Computed values

## Sc4Ti2Sn3C3 [C2/c]
DFT (r2SCAN) results
calculated VBM–CBM gap: 0.00 eV

## SrCaCdAsSb [Cmc21], +2% uniaxial strain along [100]
MACE-MPA-0 (machine-learned potential) results
frequency of the lowest Γ-point optical mode (negative values denote imaginary frequencies): 43.56 1/cm

## tetragonal CuGaS2(110) with a rhombohedral SnSb2Te4(0001) overlayer
r2SCAN+rVV10 with HSE06 band edges results
valence band step from the substrate to the film: 0.470 eV
conduction band step from the substrate to the film: -1.50 eV

## Pd3P2S8 [P-3m1], interstitial H
hybrid DFT (HSE06) results
charge-state transition level (1+/0) referenced to the VBM: 1.94 eV
charge-state transition level (1+/0) under the CBM: 0.66 eV
charge-state transition level (0/1-) referenced to the VBM: 2.02 eV
charge-state transition level (0/1-) under the CBM: 0.57 eV

## TiSn2Pt2Se10 [P3m1], uniaxial [1-100] strain of +2.4%
rev-vdW-DF2 results
strain energy Es: 4.012 meV atom⁻¹
applied uniaxial stress (σ > 0 for tension): 2.366 GPa

## HfNi2Pt [P4/mmm]
DFT (r2SCAN) results
minimum hafnium–nickel bond distance d_min: 2.68 Å
minimum nickel–platinum bond distance d_min: 2.68 Å

## MgSnP2 [I-42d]
derived from AMSET without the carriers' screening of phonons (r2SCAN's bands fitted to HSE06's, with spin-orbit coupling), and from the phonons' Boltzmann equation (r2SCAN) results
peak p-type ZT at 600 K with the lattice thermal conductivity scaled from 300 K: 0.153

## TaCoGe [Pnma]
r2SCAN+SOC results
remark: The undoped crystal's own electrons and holes change the coefficient by 10 μV/K or more up to 10²¹ per cm³ at 300 K, up to 10²¹ at 600 K and up to 10²¹ at 900 K, and the second set's often at heavier doping and lower temperature too. Those values, of which some even have their sign reversed, hang on the overlap, and on giving electrons and holes the same relaxation time. HSE06 gives these bands no gap
Sc (undoped, 300 K): -3 μV/K
Sc (undoped, 600 K): -12 μV/K
Sc (undoped, 900 K): -12 μV/K

## Pr2MnTiO6 [P21/c]
r2SCAN+U results
remark: without scattering by spins
BTE-calculated LTC along the a axis at 300 K using r2SCAN+U: 4.18 W/m·K
κ_lat,b (300 K, BTE, r²SCAN+U): 3.35 W/m·K
c-axis lattice thermal conductivity at 300 K from the Boltzmann transport equation with r2SCAN+U: 4.44 W/m·K
maximum directional κL at 300 K from the r2SCAN+U phonon Boltzmann transport equation: 4.54 W/m·K
average lattice thermal conductivity of the isotopically pure crystal at 300 K (BTE, r2SCAN+U): 4.03 W/m·K

## Ba2CrO4 [Pnma]
r2SCAN+U results
⟨μ_spin(Cr)⟩ including induced moments: 2 Bohr magnetons

## V3ReS6Se2 [Imm2]
mBEEF results
max. atomic spin moment ms: 1.224 Bohr magnetons

## MgZn4Ga4 [I4/mmm]
DFT (r2SCAN) results
DOS(EF): 0.31 per eV per atom

## TaCu4Au5 [P4/mmm]
DFT (r2SCAN) results
average imaginary part of the interband relative permittivity (800–2500 nm): 46

## Nb4SiC3 MAX phase(10-10)
the study of adsorption in HSE06+D4 (starting from r2SCAN's structures) results
ΔE_O* (HSE06+D4): -1.20 eV

## MnPSe3 [R-3]
r2SCAN+rVV10 results
electron effective mass m*: 1.10 m_0

## BaCaCuF6 [Imma]
DFT (r2SCAN) results
total magnetic moment per atom: 0.00 μ_B/atom

## amorphous TiO2-HfO2-SrO (31 mol% HfO2 and 11 mol% SrO, balance TiO2)
r2SCAN+rVV10 results
remark: a learned potential made the glass
mass density: 5.723 g/cm³
Young's modulus: 110.979 GPa
cation coordination number (mean): 6.019
average nearest-neighbor bond length: 2.085 Å
formation energy: -3.466 eV atom⁻¹

## RhPdZn6 [Fmmm]
DFT (r2SCAN) results
C_abs/V of a small sphere in water (400–700 nm): 19 μm²/μm³
C_abs/V of a small sphere in water (700–1350 nm): 3.3 μm²/μm³

## C15H10O2 [P-1], 1 GPa
r2SCAN+D3(BJ) results
frequency of the lowest Γ-point optical mode (negative values denote imaginary frequencies): 40.53 1/cm

## Rb6Au5Cl [C2/m]
DFT (r2SCAN) results
average QTAIM charge of Rb: 0.81 e
average QTAIM charge of Au: -0.79 e
average QTAIM charge of Cl: -0.86 e

## hexagonal LaZn5(0001) on top of rhombohedral FeBO3(0001)
r2SCAN+rVV10 with HSE06 band edges results
remark: this method failed a lab check: a barrier's change between two metals on one substrate
barrier height ΦBn: 0.99 eV
barrier height ΦBp: 2.75 eV

## CoSnF7 [P21/c]
HSE06+D3 results
calculated minimum direct band gap: 4.38 eV
ρ: 4.23 g/cm³

## ordered Cd0.5Zn0.5S(210) [P-4m2]
DFT (r2SCAN) results
surface formation energy: 0.65 J/m^2

## Ta5Rh [Cmmm]
r2SCAN+D3(BJ)-ATM results
calculated VBM–CBM gap: 0.00 eV

## BeZnI3Br [P1]
rVV10 results
E_f: -0.93 eV atom⁻¹

## Fr2MgFe(CN)6 [Fm-3m]
r2SCAN+SOC results
spin-splitting energy ΔE (VB): 0.00 meV
valence-band spin-splitting coefficient α: 0.00 eV Å
conduction-band spin splitting: 0.00 meV
k-linear conduction-band spin-splitting coefficient: 0.00 eV Å

## In2AlNAs2(100) [I-4m2], thickness t = 5.9 Å
DFT (PBEsol) results
remark: doubtful: the gap is so narrow that the bands may be crossed or inverted
calculated VBM–CBM gap: 0.02 eV

## BiCoS [P213]
DFT (r2SCAN) results
minimum cobalt–sulfur bond distance d_min: 2.34 Å
minimum bismuth–cobalt bond distance d_min: 2.61 Å

## ordered In0.75Al0.25Sb [I-42m]
r2SCAN+rVV10 results
calculated lowest direct bandgap including spin-orbit interaction: 0.37 eV

## Co2IrO6 [P42/mnm]
hybrid DFT (HSE06) results
max. abs. magnetic moment per Ir atom (within atomic spheres): 0.31 Bohr magnetons
max. abs. magnetic moment per O atom (within atomic spheres): 0.17 Bohr magnetons

## cubic GaSb(110) with a cubic PbSe(110) overlayer
r2SCAN+rVV10 with HSE06 band edges results
valence band step from the substrate to the film: -0.621 eV
conduction band step from the substrate to the film: -0.925 eV

## Ni5GaSb [P4/mmm]
hybrid DFT (HSE06) results
calculated Eg^SOC: 0.00 eV